Calculated properties

According to PET-MAD-S 1.6 (machine-learned potential), rhombohedral Ga<sub>2</sub>Au<sub>2</sub>ZrMg<sub>2</sub> (space group #166) has a unit cell volume (hexagonal axes, 21 atoms) of 390.8 Å³.
At the r²SCAN level, K2Zn(SeO3)2 (space group R-3m) shows a unit cell volume (hexagonal axes, Z = 3) of 490.1 Å³.
According to AM05, cubic GaMg<sub>3</sub>O (space group #221) has a unit cell volume of 76.68 Å³ and a number of formula units Z of 1.
At the rev-vdW-DF2 level, orthorhombic HfGeO<sub>4</sub> (space group #65) shows a unit cell volume of 134.2 Å³ and a number of formula units Z of 2.
According to r²SCAN, rhombohedral ZnYSbO (space group #166) has a unit cell volume (hexagonal axes) of 477.1 Å³ and a number of atoms in the cell of 24.
At the HSE06 level, orthorhombic InScCu<sub>2</sub>S<sub>4</sub> (space group #17) shows a unit cell volume (Z = 2) of 342.0 Å³ and a volume per atom of 21.38 Å³.
According to LDA, hexagonal BaLiAs (space group #194) has a unit cell volume of 154.1 Å³ and a number of atoms in the cell of 6.
At the r2SCAN+U level, Cu3Fe4ThO12 (space group Im-3) shows a unit cell volume of 410.4 Å³, a number of formula units Z of 2 and a volume per atom of 10.26 Å³.